First-principles data

[r2SCAN] Ni8CuAu in C2/m: Voigt-Reuss-Hill Poisson ratio ν_VRH = 0.321, longitudinal wave velocity of the polycrystalline aggregate = 5.359 km/s, aggregate shear-wave velocity VS = 2.750 km/s, elastic Debye temperature θD = 407.9 K
[r2SCAN] ordered In0.25Al0.75P (210) surface in P-43m, cubic, top layer a half-occupied layer of Al, then P, Al (out of InAl) and P, from the bulk band edges: surface electron affinity = 4.09 eV
[r2SCAN] ordered CdSe0.5Te0.5 in I-42d, tetragonal (remark: without LO-TO splitting): highest phonon wavenumber at q = 0 (without LO–TO splitting) = 178 cm-1
[HSE06] Zn3Ni2Mn4O12 in C2/c, monoclinic: computed bandgap = 1.62 eV
[r2SCAN] RaAl4S7 in Pmn21: vibrational Helmholtz energy A_vib at 50 K = 48 meV/atom, vibrational Helmholtz energy A_vib at 100 K = 45 meV/atom, vibrational Helmholtz energy A_vib at 200 K = 30 meV/atom, vibrational Helmholtz energy A_vib at 298 K = 6 meV/atom, vibrational Helmholtz energy A_vib at 600 K = -107 meV/atom, vibrational Helmholtz energy A_vib at 1000 K = -315 meV/atom
[SevenNet-0 (machine-learned potential)] Ti2AgAl8 in P4/mmm, tetragonal: lowest zone-centre optic mode frequency (negative when imaginary) = 57.65 cm-1
[r²SCAN+rVV10] Cs2PdCl6 in Fm-3m, cubic: bulk modulus B = 16 GPa
[r²SCAN+U+rVV10] Tl2SrMnCl6 in R-3: magnetic moment per atom = 0.00 μB/atom
[r2SCAN] Ti3O3N2 in Cm, at 600 K: cutoff frequency for 50% of the phonon heat transport in 100 nm grains = 98 cm-1, cutoff frequency for 90% of the phonon heat transport in 100 nm grains = 313 cm-1
[r2SCAN] PtRh2Te2 in Ibam: elastic stiffness C44 = 27.1 GPa, elastic stiffness C55 = 27.0 GPa, elastic stiffness C66 = 59.8 GPa
[r²SCAN+rVV10] hexagonal antiperovskite Ba3SbN in P63/mmc, hexagonal, neutral vacancy on the N sublattice, N-rich limit: E_f (unrelaxed) = 3.34 eV
[r2SCAN] KOH in P21/c, monoclinic: elastic stiffness C44 = 24.1 GPa, elastic stiffness C55 = 10.0 GPa, elastic stiffness C66 = 20.5 GPa, elastic stiffness C15 = 7.6 GPa, elastic stiffness C25 = 0.3 GPa, elastic stiffness C35 = -12.3 GPa
[HSE06] Rb4Mg3H10 in I4/mmm: computed direct gap Eg^dir = 4.70 eV, computed band gap including spin-orbit coupling = 3.81 eV
[r²SCAN+rVV10 with HSE06 band edges] ordered AgGaTe1.5Se0.5 in C2, monoclinic, Si-on-Ga substitution (remark: further charges may be stable): (+/-) level relative to the valence band maximum = 1.16 eV, (+/-) level's depth below the conduction band minimum = 0.10 eV
[r2SCAN] ordered Sr0.5Ca0.5RhGe in P4mm, tetragonal: electronic DOS in a window of about ±0.4 eV centered on the Fermi energy = 0.546 states/eV per atom
[r2SCAN] a-TaNi (atomic ratio Ta:Ni = 80:20) (remark: a learned potential made the glass; some cells are partly ordered; this method failed its lab check): overall thermal conductivity λ at 300 K = 5.37 W m-1 K-1, electronic contribution to the thermal conductivity at 300 K = 4.83 W m-1 K-1, lattice component of the thermal conductivity at 300 K = 0.54 W m-1 K-1
[r2SCAN] double perovskite Sr2SmSbO6, neutral vacancy on the O sublattice, O-rich limit: formation energy = 4.81 eV
[r²SCAN with spin–orbit coupling] K2AgVS4 in Fddd, orthorhombic, holes: peak thermoelectric power factor per relaxation time at 300 K = 9.7 ×10¹⁰ W/(m K² s), peak thermoelectric power factor per relaxation time at 600 K = 24 ×10¹⁰ W/(m K² s), peak thermoelectric power factor per relaxation time at 900 K = 37 ×10¹⁰ W/(m K² s)
[r²SCAN+U] LaMnO4 in I41/amd, tetragonal: 1D u_rms(La) at 0 K = 0.034 Å, 1D u_rms(Mn) at 0 K = 0.039 Å, 1D u_rms(O) at 0 K = 0.064 Å
[r²SCAN+rVV10] EuPd2Bi2 in P4/nmm, tetragonal: normalized first moment of the occupied Bi 6s projected density of states about EF = -11.26 eV, 6p orbital population per Bi atom (occupied states) = 3.3, normalized first moment of the occupied Bi 6p projected density of states about EF = -3.20 eV
[r2SCAN] Eu(SeO3)Cl in Pnma, orthorhombic, absolute temperature 300 K: median free path of the heat carriers = 8.4 nm, v_median of heat-carrying phonons = 2.1 km/s, median lifetime of the phonons responsible for heat conduction = 3.7 ps
[r²SCAN+rVV10 shifted to the HSE06 gap] C15H17Cl2NO in Cc, monoclinic: long-wavelength limit of the optical refractive index n∞ = 1.71, high-frequency dielectric constant ε∞ = 2.94, n(589 nm) = 1.74, optical birefringence (λ → ∞) = 0.080, birefringence (λ = 589 nm) = 0.087, Abbe number = 36
[r2SCAN] AgGa(SO4)2 in C2/m: electron Fröhlich coupling constant = 2.93, electron-polaron binding energy Eb = 145 meV, electron polaron mass = 0.90 m₀, hole Fröhlich coupling constant = 9.53, effective longitudinal optical phonon frequency = 48 meV
[HSE06 with spin–orbit coupling] Ba2BN2F in Pnma, orthorhombic, electrons: max. power factor/τ (Seebeck magnitude ≥ 100 μV/K, T = 300 K) = 14 ×10¹⁰ W/(m K² s)